First-principles data

| compound | symmetry | system | theory | remark | result |
|---|---|---|---|---|---|
| monoclinic La2ScAlS6 | P21/c | - | r²SCAN | - | mean Bader charge (La) 1.96 e; mean Bader charge (Sc) 1.86 e; mean Bader charge (Al) 2.37 e; mean Bader charge (S) -1.36 e |
| monoclinic Li2OsO5 | Cc | - | r²SCAN | - | cohesive energy with spin-orbit coupling 4.61 eV/atom |
| rhombohedral Ba2RhCuGa6 | R-3m | - | r²SCAN | - | formation energy -0.47 eV/atom |
| tetragonal Yb2CdGe2 | P4/mbm | - | r²SCAN | - | mean interband ε2 from 800 to 2500 nm 28 |
| triclinic GaS2 | P-1 | for T = 300 K | r²SCAN+rVV10 | - | median free path (heat carriers) 30 nm; median speed (heat carriers) 2.5 km/s; median lifetime (heat carriers) 12 ps |
| monoclinic RbPa(BO3)2 | C2/c | - | r²SCAN shifted to the HSE06 gap | - | onset of direct absorption at 1 per μm 5.27 eV; theoretical onset above band gap 0.11 eV; onset of direct absorption at 10 per μm 5.70 eV; direct absorption at 589 nm 0.00 per μm; efficiency of an ideal solar cell 0.5 μm thick by direct absorption 0.0 % |
| tetragonal Rb2Zr9N9 | P4/nmm | - | r²SCAN+rVV10 | - | density 4.82 g/cm³; energy above competing phases 118 meV/atom; cohesive energy 6.63 eV/atom; states at Fermi level 0.40 per eV per atom |
| P42/mnm SnO2(100) on P63mc BeO(11-20) | - | - | r²SCAN+rVV10 | - | work of separation 0.849 J/m²; shortest distance across 1.69 Å; interface dipole 0.364 eV |
| hexagonal Rb4Na2BiSb | P-6m2 | - | r²SCAN+rVV10 | - | energy above hull 1 meV/atom; cohesive energy 1.90 eV/atom; density 3.60 g/cm³; formation energy with spin-orbit coupling -0.526 eV/atom |
| HfCo6Ge6 | P6/mmm | (0001) surface, ending in half a plane of Ge over Ge | r²SCAN | - | tensile surface stress averaged over directions 1.8 N/m |
| monoclinic MgTiSiO5 | Cc | holes in the valence band | r²SCAN + SOC | The holes are so heavy that they may hop rather than move in bands, which the calculation assumes | Seebeck coefficient at 300 K (doping 1e+18 per cm³) 772 μV/K; Seebeck coefficient at 300 K (doping 1e+19 per cm³) 574 μV/K; Seebeck coefficient at 300 K (doping 1e+20 per cm³) 376 μV/K; Seebeck coefficient at 300 K (doping 1e+21 per cm³) 181 μV/K |
| rhombohedral Sc8AsSe4S3 | R-3m | - | r²SCAN | - | bulk modulus 93 GPa |
| rhombohedral Al2GaAs3 | R3 | - | r²SCAN | - | formation energy -0.56 eV/atom |
| hexagonal SrAlSi | P-6m2 | - | r²SCAN | - | interband ε2 (0.5 eV) 2.9; interband ε2 (0.75 eV) 3.2; interband ε2 (1 eV) 18; interband ε2 (1.25 eV) 8.3; interband ε2 (1.5 eV) 5.2; interband ε2 (2 eV) 5.4 |
| orthorhombic BaCu2SnTe4 | Ama2 | - | r²SCAN+rVV10 | - | net magnetic moment 0.00 μB/atom |
| tetragonal CoAg2Cu2 | I4/mmm | (101) slab, 8.1 Å thick film | GGA-PBEsol | - | theoretical band gap 0.00 eV |
| 1T-HfS2 | - | Ta(Hf), in the growth limit that most favours this defect | r²SCAN+rVV10 with HSE06 band edges | - | formation energy with Fermi level in mid gap 0.20 eV |
| monoclinic C10H10Br4MnN2 | C2/c | - | r²SCAN+rVV10 | - | vibrational free energy (50 K) 189 meV/atom; vibrational free energy (100 K) 187 meV/atom; vibrational free energy (200 K) 178 meV/atom; vibrational free energy (298 K) 165 meV/atom; vibrational free energy (600 K) 103 meV/atom; vibrational free energy (1000 K) -19 meV/atom |
| cubic ZrNiCuAl | F-43m | - | r²SCAN | - | states at the Fermi level per eV per atom of its element (Zr 4d) 0.61; states at the Fermi level per eV per atom of its element (Ni 3d) 0.42; states at the Fermi level per eV per atom of its element (Cu 3d) 0.15; states at the Fermi level per eV per atom of its element (Al 3p) 0.26 |
| amorphous AsTe (atomic ratio As:Te = 42:58) | - | - | r²SCAN+rVV10 | a learned potential made the glass; this method failed its lab check; its conductivities tend to be low | Allen-Feldman thermal conductivity (600 K) 0.133 W/(m K) |
| Rb5US5 | C2/m | - | r²SCAN+rVV10 shifted to the HSE06 gap | - | theoretical onset above band gap 0.34 eV; onset of direct absorption at 10 per μm 3.06 eV; direct absorption at 589 nm 0.00 per μm; efficiency of an ideal solar cell 0.5 μm thick by direct absorption 5.5 % |
| V2MoAl | P42/mmc | - | r²SCAN | - | net magnetic moment 0.23 μB/atom |
| BaCaZnP2 | Cmc21 | at 300 K | r²SCAN+rVV10 | - | lattice thermal conductivity (a) 3.9 W/(m K); lattice thermal conductivity (b) 2.2 W/(m K); lattice thermal conductivity (c) 2.6 W/(m K) |
| monoclinic Au6Zn2In | C2/m | - | r²SCAN | - | absorption of a small sphere in water (400 to 700 nm) 17 μm²/μm³; absorption of a small sphere in water (700 to 1350 nm) 1.9 μm²/μm³ |